formula	symmetry	case	theory	remark	result
LaAs2	I4_1/amd, no. 141	-	DFT (r2SCAN)	-	mean interband ε2 from 800 to 2500 nm 22
NaTlAg2Te2	P-3m1, no. 164	-	r2SCAN+rVV10	-	electron density of states mass 0.14 m_e; effective density of conduction states at 300 K 1.3e+18 per cm³; distance to the next conduction band 1.19 eV; hole mass 0.51 m_e; hole density of states mass 2.0 m_e; effective density of valence states at 300 K 7.1e+19 per cm³
ZrNb2N	P4/nmm	-	DFT (PBEsol)	-	computed band gap 0.00 eV
Bi2O3(−101) (bismite structure)/Fe(110) interface	-	-	r2SCAN+rVV10	this method failed a lab check: a work of adhesion's change between two substrates	work of separation 1.63 J/m²; work of adhesion (at most twice the metal's surface energy) 1.63 J/m²; contact angle 115 degrees
Sn2TeAt2	R-3m	at 300 K	r2SCAN+rVV10	-	lattice thermal conductivity (a) 1.2 W/(m K); lattice thermal conductivity (b) 1.2 W/(m K); lattice thermal conductivity (c) 0.49 W/(m K)
Y3GeSe2	Immm	-	DFT (r2SCAN)	-	mean Bader charge (Y) 1.75 e; mean Bader charge (Ge) -2.16 e; mean Bader charge (Se) -1.54 e
TiCrAl6	P4/mmm, no. 123	-	DFT (r2SCAN)	metallic, and in good metals electrons carry most of the heat	bulk over shear modulus 1.38; longitudinal sound speed 7.79 km/s; transverse sound speed 4.73 km/s; mean sound speed 5.23 km/s; Debye temperature 628 K; minimum lattice thermal conductivity 1.6 W/(m K)
Mn2GaSi	P4/mmm	on the lattice of Mn2AlSi	hybrid DFT (HSE06)	doubtful: the cells may be in different spin or electronic states, so their differences needn't come from the stated change	lowest optical phonon at the zone centre (negative if imaginary) 19.68 cm⁻¹
MnGaAlSe4	I-4, no. 82	-	r2SCAN+rVV10	-	distance to the next valence band of its spin 0.11 eV
sulvanite-type Cu3VTe4	P-43m	at 300 K	r2SCAN+rVV10	-	lattice thermal conductivity 6.8 W/(m K); isotopically pure lattice thermal conductivity 7.0 W/(m K); lattice thermal conductivity in 100 nm grains 3.2 W/(m K); lattice thermal diffusivity 4.3 mm²/s; isochoric heat capacity 1.57 MJ/(m³ K); heat capacity weighted anharmonic linewidth percent of frequency 0.76
Ba3Sr3Sb2P4	P-62m, no. 189	-	hybrid DFT (HSE06)	-	computed band gap 0.94 eV
Ti2PdPtCu2Al2	P-4m2	-	DFT (r2SCAN)	-	unscreened plasma energy of free electrons 2.68 eV; least unscreened plasma energy over polarisations 2.63 eV; lowest plasmon 15.69 eV; sunlight absorbed by an opaque piece 48 %; daylight through a 10 nm film 31 %; width of hyperbolic range 0.00 eV
LiHfIrSn	F-43m, no. 216	-	PET-OMat-S (machine-learned potential)	without LO-TO splitting	highest zone-center phonon 366 cm-1
Sr2IrIn2	C2/m, no. 12	-	DFT (r2SCAN)	-	electrons per atom (filled shells, Ir 5d) 8.4; band centre from the Fermi level (filled shells, Ir 5d) -1.96 eV; electrons per atom (filled shells, In 5s) 1.4; band centre from the Fermi level (filled shells, In 5s) -5.45 eV; electrons per atom (filled shells, In 5p) 2.5; band centre from the Fermi level (filled shells, In 5p) -1.96 eV
Sc4S	R-3m	-	DFT (r2SCAN)	-	resistivity times mean free path along worst axis 64.3 ×10⁻¹⁶ Ω m²
amorphous Si0.5Al0.4Ge0.1O1.8	-	-	r2SCAN+rVV10	a learned potential made the glass	mean Born charge (Al) 2.73 e; mean Born charge (Ge) 3.15 e; mean Born charge (O) -1.68 e; mean Born charge (Si) 3.23 e
Sr2Cu2CoO2S2	I4/mmm	-	DFT (r2SCAN)	without LO-TO splitting	highest zone-center phonon 556 cm-1
PtSnSe4	P2/m, no. 10	-	r2SCAN+rVV10	-	shear modulus 23.7 GPa; Young's modulus 59.3 GPa; Poisson ratio 0.25; density 7.34 g/cm³; hydrostatic bulk modulus 27.0 GPa; universal anisotropy index 5.1
Zr8CN7	Fm-3m, no. 225	treated as non-magnetic	DFT (r2SCAN)	-	formation energy -1.84 eV/atom
MgCuPdAu	Pmmm, no. 47	-	DFT (PBEsol)	-	resistivity at 300 K 4.2 μΩ cm
Cs2CaInSb2	Ibam, no. 72	-	r2SCAN+rVV10	-	electrons per atom (filled shells, Cs 5p) 6.0; band centre from the Fermi level (filled shells, Cs 5p) -10.55 eV; electrons per atom (filled shells, In 5s) 1.5; band centre from the Fermi level (filled shells, In 5s) -4.99 eV; electrons per atom (filled shells, In 5p) 1.8; electrons per atom (filled shells, Sb 5s) 1.7
ordered Sn0.5Ge0.5	C2/m, no. 12	-	DFT (r2SCAN)	-	density of states within about 0.2 eV of the Fermi level 0.401 states/eV per atom
TlGeSbBr6	P312, no. 149	-	WC	doubtful	electron effective mass 0.37 m_e
MoNi2Pt	Pnma	-	DFT (r2SCAN)	-	mean Bader charge (Mo) 1.00 e; mean Bader charge (Ni) -0.05 e; mean Bader charge (Pt) -0.89 e
Pd6Ga2S9	F222, no. 22	-	DFT (r2SCAN)	-	volume 19.5 Å³/atom
ordered In0.6Al0.4P0.6Sb0.4	R3m, no. 160	cell parameters taken from In3Al2P3As2	hybrid DFT (HSE06)	-	computed band gap 0.47 eV
Ag2CdSnTe3S	Cm	interstitial Ag	a hydrogen-like model (on r2SCAN+rVV10's band mass)	a hydrogen-like estimate	defect's donor level, below the conduction-band bottom 0.01 eV; defect's deepest level, from the nearer band edge 0.01 eV
YZrSbO6	P-31m, no. 162	-	DFT (r2SCAN)	doubtful	hole mass (harmonic mean over directions) 2.489 m_e
NaDyNiWO6	P21	(001) surface, ending in half a plane of Na2O2 over 2 O	r2SCAN+U	4f levels left out	computed gap at face 3.25 eV
K2OsO2Cl4	I4/mmm, no. 139	(101) slab, 16.3 Å thick film	DFT (r2SCAN)	-	surface ionization energy 6.34 eV
ordered Ba0.8Sr0.2Cl2	I4/m, no. 87	-	r2SCAN+rVV10	-	electron density of states mass 1.2 m_e; effective density of conduction states at 300 K 3.4e+19 per cm³; distance to the next conduction band 0.23 eV; hole mass 1.4 m_e; hole density of states mass 4.7 m_e; effective density of valence states at 300 K 2.5e+20 per cm³
CaMn4Se8	R-3m, no. 166	-	r2SCAN + SOC	-	spin magnetisation 0.50 T